| Formula | Space group | Case | Functional | Remark | Result |
|---|---|---|---|---|---|
| Hf3GeO8 | P-43m | N substitutional on O (N(O)), 4e Wyckoff site, (x, y, z) = (0.2, 0.2, 0.2) | r²SCAN with HSE06 band edges | further charges may be stable | E_ZPL (electron capture, initial charge 0) 4.48 eV; relaxation energy E_rel (electron capture, initial charge 0) 1.17 eV; average phonon energy ⟨ħω⟩ for electron trapping at a defect of charge 0 56 meV; lower bound on the Huang–Rhys factor S for electron capture in charge state 0 20.9; Eem (radiative e⁻ capture, initial charge 0) 3.32 eV |
| trigonal Bi2Mg3 | - | - | r²SCAN+rVV10 | - | DOS effective mass md* of the conduction band 0.65 m₀; effective density of states in the conduction band at room temperature 1.3e+19 per cm³; energy separation to the next conduction band 1.04 eV; hole effective mass 0.20 m₀; hole density-of-states effective mass 0.51 m₀; effective DOS Nv (T = 300 K) 9.1e+18 per cm³ |
| Rh(001) on LiNbO3(11−20) (lithium niobate structure) | - | - | r²SCAN+rVV10 | this method failed a lab check: a work of adhesion's change between two substrates | work of separation 1.55 J m⁻²; Wad (capped at 2γ_metal) 1.55 J m⁻²; angle of contact 120 ° |
| CuAg2CaBa2F14 | C2/c | - | r²SCAN+U | - | E above hull 26 meV/atom; calculated density 5.02 g/cm^3 |